formula & space group & method & result \\
\hline
rhombohedral intermetallic BaCuZn2 & R3m & PBEsol & unit-cell volume (hexagonal axes, 12 atoms) 271.9 Å³ \\
orthorhombic intermetallic AuCu2Sn & Ama2 & PBE & unit-cell volume 268.4 Å³; number of atoms in the cell 16 \\
trigonal As3Ga4In2P3 & P3m1 & PET-OMat-S (machine-learned potential) & unit-cell volume (Z = 1) 290.0 Å³ \\
c-Zr3N4 & I-43d & TM & unit-cell volume (Z = 4) 306.9 Å³ \\